## alpha-quartz SiO2 (space group P3221), B on Si's site next to C on Si's site
PBE0 results
remark: the host may rearrange around B_Si–C_Si(+1)
(+/0) CTL above the VBM: 1.12 eV

## LaAu2Ge2 (space group I4/mmm)
RPA@r2SCAN results
enthalpy of formation: -0.57 eV per atom

## amorphous La59Ti41 oxide
r2SCAN+rVV10 results
remark: a learned potential made the glass; this method failed its lab check; its conductivities tend to be low
κ$_{AF}$ at 300 K: 0.776 W m-1 K-1
thermal diffusivity (300 K): 0.340 mm²/s

## magnesium orthostannate (space group P4$_1$22), Sn 3d5/2 level
DFT-HSE06 results
E$_B$ measured from E$_{VBM}$: 480.69 eV

## Y$_4$GaSn (space group C2/c)
DFT-r2SCAN results
site-resolved magnetic moment (Ga): -0.03 μ_B
site-resolved magnetic moment (Sn): -0.07 μ_B

## Cu$_4$MgO$_5$ (space group C2/c)
r2SCANh results
net spin moment: 0.00 μ_B/atom

## CeIrGeH (space group P$\bar{6}$m2)
DFT-r2SCAN results
absorption cross section per unit volume of a small sphere in water from 400 to 700 nm: 18 μm²/μm³
absorption cross section per unit volume of a small sphere in water from 700 to 1350 nm: 3.8 μm²/μm³

## MgHgCd$_2$Se$_4$ (space group I$\bar{4}$2m), Ho atom occupying a Hg lattice site ($\mathrm{Ho_{Hg}}$), in the growth limit that most favours this defect
r2SCAN+rVV10 with HSE06 band edges results
formation energy (charge +1, Fermi level at VBM): -0.10 eV
formation energy (charge 0, Fermi level at VBM): 1.49 eV